Computed values

With r2SCAN+rVV10 with HSE06 band edges, we obtain for a film of rhombohedral MgAl₂Se₄(0001) on orthorhombic Sr₃P₄(010) a valence band discontinuity ΔE_v (positive if higher in MgAl₂Se₄) of -1.43 eV and a conduction band discontinuity ΔE_c (positive if higher in MgAl₂Se₄) of -0.973 eV. Calculations on Ag1 Ca1 Mg1 [I4mm, #107] with HSE06 hybrid DFT yield a formation energy from the elements of -0.19 eV/atom. With r2SCAN with HSE06 band edges, we obtain for the titanium vacancy in Ag2 O9 Ti4 [C2/m, #12] (4i site at (0.3, 0, 0.61), in equilibrium with the host's decomposition products) a formation energy in the -3 charge state with the Fermi level at the valence band maximum of 4.36 eV and a formation energy in the -4 charge state with the Fermi level at the valence band maximum of 5.78 eV. With r2SCAN with spin–orbit coupling, we obtain for Ag1 Ga1 Mg1 Te3 [Cm, #8] (remark: The undoped crystal's own electrons and holes change the coefficient by 10 μV/K or more up to 10¹⁸ per cm³ at 600 K and up to 10¹⁹ at 900 K, and the second set's often at heavier doping and lower temperature too. Those values, of which some even have their sign reversed, hang on the gap, and on giving electrons and holes the same relaxation time. r2SCAN usually makes a gap too narrow. HSE06 gives these bands a gap of 0.97 eV) a relaxation-time-normalized electrical conductivity of the undoped crystal along its most conductive axis at 300 K of 5.3e-05 ×10¹⁸ per Ω m s, a relaxation-time-normalized electrical conductivity of the undoped crystal along its most conductive axis at 600 K of 0.052 ×10¹⁸ per Ω m s, a relaxation-time-normalized electrical conductivity of the undoped crystal along its most conductive axis at 900 K of 0.67 ×10¹⁸ per Ω m s, an undoped electrical conductivity over relaxation time along the second principal axis at 300 K of 1.8e-05 ×10¹⁸ per Ω m s, an undoped electrical conductivity over relaxation time along the second principal axis at 600 K of 0.015 ×10¹⁸ per Ω m s and an undoped electrical conductivity over relaxation time along the second principal axis at 900 K of 0.16 ×10¹⁸ per Ω m s. Calculations on Al1 Fe1 Si2 [Cmcm, #63] with HSE06 hybrid DFT yield a theoretical energy gap of 0.00 eV. Calculations on C₂H₈Br₃CuNO [P1̄, #2] with r2SCAN+rVV10 yield a m_h at 15° to [001] of 8.3 m0 and a valence-band hole effective mass at an angle of 4° to a of 38 m0. With r2SCAN+rVV10, we obtain for cubic ZrC(100)/tetragonal AlInP₂(100) [zincblende (110)] (remark: this method failed a lab check: work of separation) a work of separation of 1.53 J/m2. With HSE06 hybrid DFT, we obtain for Ni4 O8 Sr1 [R3̄m, #166] a theoretical energy gap of 1.66 eV. Calculations on TaN(101̄0) (P6̄m2)/cubic BeS(110) with r2SCAN+rVV10 (remark: this method failed a lab check: work of separation) yield a work of separation of 0.328 J/m2. With r2SCAN with HSE06 band edges, we obtain for the gallium vacancy in SrGa₂O₄ (strontium gallate) [P2₁/c, #14] (4e site (0.3, 0.59, 0.89)) a no. of unpaired electrons for defect charge +3 of 0.00, a no. of unpaired electrons for defect charge +2 of 1, a no. of unpaired electrons for defect charge +1 of 0.00, a no. of unpaired electrons for defect charge 0 of 1, a no. of unpaired electrons for defect charge -1 of 0.00 and a no. of unpaired electrons for defect charge -2 of 1. Calculations on Ca1 F1 H2 Rb1 [P4/mmm, #123] (uniaxially strained by +0.8% along [100]) with DFT-LDA yield an average electronic part of the relative permittivity of 2.923 and a long-wavelength index of refraction (isotropic average) of 1.710. Calculations on a (1 0 0)-oriented surface of Pd1 Y4 Zn1 [F4̄3m, #216] with r2SCAN meta-GGA yield a surface formation energy of 1.15 J/m2.